| crystal | symmetry | method | remark | net magnetic moment [μB/formula unit] |
|---|---|---|---|---|
| MgWMoO7 | R3m | r²SCAN | - | 0.00 |
| SmMoO4F | P21/c | r²SCAN | 4f moments left out | 0.00 |